DFT results

## AgPdPt2O6 [Cmmm]
r2SCAN results
states at the Fermi level per eV per atom of its element (Ag 4d): 0.54
states at the Fermi level per eV per atom of its element (Pd 4d): 0.49
states at the Fermi level per eV per atom of its element (Pt 5d): 0.17
states at the Fermi level per eV per atom of its element (O 2p): 0.16

## AgBPdPt [R3m, no. 160], (112̄0) slab, 9.2 Å film
MGGAC results
density of states within about 0.2 eV of the Fermi level: 0.291 states/eV per atom

## In₂S₅Zn₂ [R3m, no. 160]
r2SCAN+rVV10 and r2SCAN results
electron Frohlich coupling: 0.482
electron polaron binding: 16 meV
electron polaron mass: 0.18 m_e

## Li₄O₆ [Cc, no. 9]
r2SCAN results
states at the Fermi level: 0.30 per eV per atom

## ScNbS4 [C2/m]
HSE06 + spin-orbit coupling results
undoped Seebeck coefficient (300 K): -139 μV/K
undoped Seebeck coefficient (600 K): -64 μV/K
undoped Seebeck coefficient (900 K): -37 μV/K

## tetragonal CoLa₂O₄ [I4/mmm, no. 139]
r2SCAN+U results
percent change of axes for 1 percent of volume (a): 0.36
percent change of axes for 1 percent of volume (c): 0.28

## cesium hexaiodotitanate [Fm3̄m, no. 225]
r2SCAN+rVV10 shifted to the HSE06 gap results
refractive index at long wavelengths: 2.29
electronic permittivity: 5.26
refractive index at 589 nm: 3.29
onset of direct absorption at 1 per μm: 1.95 eV
calculated onset above band gap: 0.15 eV
onset of direct absorption at 10 per μm: 2.16 eV

## Mo(110)/Si-terminated RuSi(111) (caesium chloride type) interface
r2SCAN+rVV10 results
work of separation: 4.16 J/m²
work of adhesion (at most twice the metal's surface energy): 4.16 J/m²
contact angle: 76 degrees
spacing: 1.85 Å

## C₃GaHf₄ [P6₃/mmc, no. 194]
r2SCAN results
absorption of a small sphere in water (400 to 700 nm): 16 μm²/μm³
absorption of a small sphere in water (700 to 1350 nm): 5.6 μm²/μm³

## MoZnAl2 [I-4m2]
r2SCAN results
nearest neighbours (Mo–Al): 2.61 Å
nearest neighbours (Zn–Al): 2.61 Å

## TiTaC2 [P4/mmm], at 300 K
r2SCAN results
remark: metallic, and in good metals electrons carry most of the heat; the lattice part leaves out scattering by electrons, so may be too high
electronic thermal conductivity by Wiedemann Franz at 300 K: 49 W/(m K)
lattice thermal conductivity: 35 W/(m K)
isotopically pure lattice thermal conductivity: 36 W/(m K)
lattice thermal conductivity in 100 nm grains: 16 W/(m K)
lattice thermal diffusivity: 13 mm²/s
isochoric heat capacity: 2.78 MJ/(m³ K)
heat capacity weighted anharmonic linewidth percent of frequency: 0.62

## Al₃O₂SY₉ [P3̄m1, no. 164], +1.5% uniaxial strain along [0001]
HSE06 results
density of states within about 0.4 eV of the Fermi level: 0.566 states/eV per atom

## AsPdY [P31m, no. 157], Al-for-As substitution (AlAs) (next to 3 Pd and 6 Y), 1 in 9
HSE06 results
calculated gap between filled and empty levels: 0.000 eV

## Cs₂Se₄Zn₃ [Ibam, no. 72]
r2SCAN+rVV10 results
calculated least direct gap: 2.90 eV

## AuCu₄Zn₄ [I4/mmm, no. 139]
r2SCAN results
electrons per atom (filled shells, Cu 3d): 9.8
band centre from the Fermi level (filled shells, Cu 3d): -3.16 eV
electrons per atom (filled shells, Au 5d): 9.8
band centre from the Fermi level (filled shells, Au 5d): -5.33 eV
electrons per atom (filled shells, Zn 3d): 10
band centre from the Fermi level (filled shells, Zn 3d): -7.85 eV

## NbTaTe₄ [P1, no. 1]
r2SCAN+rVV10 results
states at Fermi level with spin-orbit coupling: 0.35 per eV per atom